Computed values

Q: What does rev-vdW-DF2 give for rhombohedral LiAuWCl$_{6}$ (space group R3, no. 146)?
A: The unit cell volume (hexagonal axes) is 606.4 Å³ and the number of formula units Z is 3.

Q: What does RPBE give for rhombohedral NaNCSe (space group R3m, no. 160)?
A: The unit cell volume (hexagonal axes, Z = 3) is 306.2 Å³.

Q: What does GGA-PBEsol give for hexagonal PdAg$_{3}$ (space group P$\bar{6}$m2, no. 187)?
A: The cell volume V is 64.20 Å³, the number of atoms in the cell is 4 and the volume per atom is 16.05 Å³.

Q: What does r²SCAN give for monoclinic Tl$_{2}$MoSe$_{4}$ (space group C2, no. 5)?
A: The volume of the unit cell is 1604 Å³, the number of formula units Z is 8 and the volume per atom is 28.64 Å³.

Q: What does r2SCAN+rVV10 give for monoclinic ZnRu$_{15}$C$_{64}$O$_{64}$ (space group C2/m, no. 12)?
A: The unit cell volume (288 atoms) is 4372 Å³.

Task: estimate the LDA result for triclinic MgGaAlSe$_{2}$TeS (space group P1, no. 1).
Answer: conventional cell volume 174.6 Å³ and number of atoms in the cell 7

Q: What does GGA-PBEsol give for trigonal In$_{3}$Ga$_{2}$BSb$_{6}$ (space group P3m1, no. 156)?
A: The cell volume V is 357.5 Å³ and the number of atoms in the cell is 12.

Task: estimate the PET-OMat-S (machine-learned potential) result for Ba3ZrTi2O9 (space group Cmm2).
Answer: cell volume 422.1 Å³, number of formula units Z 2 and volume per atom 14.07 Å³